Computed values

| formula | space group | theory | result |
|---|---|---|---|
| SrCaGeS4 | P2_1/m | r2SCAN shifted to the HSE06 gap | refractive index at 589 nm (along b) 2.25; refractive index at 589 nm (at 37° from a) 2.28; refractive index at 589 nm (at 20° from c) 2.29 |
| BaPtCl6 | R-3m | r2SCAN+rVV10 shifted to the HSE06 gap | refractive index at 589 nm (across c) 2.20; refractive index at 589 nm (along c) 2.35 |
| Cs2PdSe8 | I4_1/acd | r2SCAN+rVV10 shifted to the HSE06 gap | refractive index at 589 nm (across c) 3.00; refractive index at 589 nm (along c) 2.67 |
| MoF3 | R-3c | r2SCAN+U shifted to the HSE06 gap | refractive index at 589 nm (across c) 1.66; refractive index at 589 nm (along c) 1.68 |
| Na2LiGaI4 | P2/m | r2SCAN+rVV10 shifted to the HSE06 gap | refractive index at 589 nm (at 4° from a) 2.18; refractive index at 589 nm (along b) 2.19; refractive index at 589 nm (nearly perpendicular to the ab plane) 2.22 |
| SrCaSn | P2_1/m | r2SCAN shifted to the HSE06 gap | refractive index at 589 nm (at 43° from a) 4.40; refractive index at 589 nm (along b) 3.78; refractive index at 589 nm (at 43° from c) 4.70 |
| C13H11ClF3NO2 | P-1 | r2SCAN+rVV10 shifted to the HSE06 gap | refractive index at 589 nm (at 20° from a) 1.62; refractive index at 589 nm (nearly perpendicular to the ac plane) 1.82; refractive index at 589 nm (at 8° from c) 1.88 |
| LaAuOS | Cmme | r2SCAN shifted to the HSE06 gap | refractive index at 589 nm (along a) 3.16; refractive index at 589 nm (along b) 2.97; refractive index at 589 nm (along c) 2.79 |
| Ca2PN3 | Cmce | r2SCAN shifted to the HSE06 gap | refractive index at 589 nm (along a) 2.14; refractive index at 589 nm (along b) 2.22; refractive index at 589 nm (along c) 2.21 |
| CuS3I | P1 | r2SCAN+rVV10 shifted to the HSE06 gap | refractive index at 589 nm (at 19° from c) 2.56; refractive index at 589 nm (at 39° from b) 2.62; refractive index at 589 nm (at 19° from a) 3.09 |
| Ca2Sn | Pnma | r2SCAN shifted to the HSE06 gap | refractive index at 589 nm (along a) 4.33; refractive index at 589 nm (along b) 3.65; refractive index at 589 nm (along c) 5.10 |
| K2PbUTe4 | P2/m | r2SCAN+rVV10 shifted to the HSE06 gap | refractive index at 589 nm (perpendicular to the ab plane) 2.68; refractive index at 589 nm (along a) 3.21; refractive index at 589 nm (along b) 3.41 |